Crystal & Symmetry & System & Theory & Result \\
\hline
Pt3Ge & #140 & - & HSE06 + SOC & undoped Seebeck coefficient (300 K) 50 μV/K; undoped Seebeck coefficient (600 K) 37 μV/K; undoped Seebeck coefficient (900 K) 23 μV/K \\
CaGeP2 & C2/c & - & DFT-r2SCAN & electrons per atom (filled shells, Ge 4s) 1.3; band centre from the valence band top (filled shells, Ge 4s) -9.80 eV; electrons per atom (filled shells, Ge 4p) 2.5; electrons per atom (filled shells, P 3p) 4.1; band centre from the valence band top (filled shells, P 3p) -2.37 eV \\
TlSbP2Se6 & #4 & Br_Se defect, 2a (0.34, 0.41, 0.99), allowed μi giving the lowest defect ΔHf & r2SCAN+rVV10 with HSE06 band edges & formation energy with Fermi level in mid gap 0.95 eV \\
Ni4PdCu4 & #139 & - & DFT-r2SCAN & field gradient Vzz (Ni) -0.57 ×10²¹ V/m²; field gradient's asymmetry (Ni) 0.64; quadrupole coupling size (Ni) 2.25 MHz; highest NQR line (Ni) 1.20 MHz; field gradient Vzz (Pd) -0.40 ×10²¹ V/m²; field gradient's asymmetry (Pd) 0.85 \\
MnPdSb4(1 1 0) surface & #10 & 2 Sb termination above MnPd & DFT-r2SCAN & surface energy 0.58 J/m² \\
B4N3P & #8 & - & DFT (LDA) & calculated smallest direct gap 0.966 eV \\
CuInSn3S8 & #160 & - & r2SCAN+rVV10 & density 4.64 g/cm³; cohesive energy 3.78 eV/atom \\
LaVN3 & #1 & - & DFT-r2SCAN & energy of formation -1.25 eV per atom \\
CdTeF6 & #148 & - & DFT-r2SCAN & mean Bader charge (Cd) 1.56 e; mean Bader charge (Te) 2.80 e; mean Bader charge (F) -0.73 e \\
LiSrLaF6 & #143 & wavelength: 193, thickness: 1000, diameter: 30, bias: 2, gap: HSE06, bands: hse06 & a photodiode's simulation (drift-diffusion, with HSE06's gap and carriers and r2SCAN's spectrum) & quantum efficiency at 193 nm 0.00 %; bandwidth-efficiency product 0.00 GHz \\
HgCdS2 & #156 & negative charge carriers (e⁻) & HSE06 + SOC & highest power factor over relaxation time (300 K) 1.3 ×10¹⁰ W/(m K² s); highest power factor over relaxation time (600 K) 3.6 ×10¹⁰ W/(m K² s); highest power factor over relaxation time (900 K) 6.6 ×10¹⁰ W/(m K² s) \\
Sc2GeTe4 & C2/m & Mg on Sc's site & r2SCAN+rVV10 with HSE06 band edges & transition level above valence band (0/-1) 0.00 eV; transition level below conduction band (0/-1) 0.80 eV \\
Ba2Sr3Si7 & P-62m & - & DFT-r2SCAN & field gradient Vzz (Ba) -4.67 ×10²¹ V/m²; field gradient's asymmetry (Ba) 0.00; quadrupole coupling size (Ba) 26.7 MHz; highest NQR line (Ba) 13.3 MHz; field gradient Vzz (Sr) 1.04 ×10²¹ V/m²; field gradient's asymmetry (Sr) 0.83 \\
HfIrCu & #63 & - & DFT-r2SCAN & interband ε2 (3 eV) 14; interband ε2 (5 eV) 9.3 \\
BaMg3Au & #11 & - & DFT-r2SCAN & unscreened plasma energy of free electrons 3.79 eV; least unscreened plasma energy over polarisations 3.56 eV; lowest plasmon 8.93 eV; plasmonic quality −ε1/ε2 at 633 nm 0.89; sunlight absorbed by an opaque piece 29 %; daylight through a 10 nm film 31 % \\
NiPO4 & #5 & - & r2SCAN+U & net moment 0.17 μB per atom \\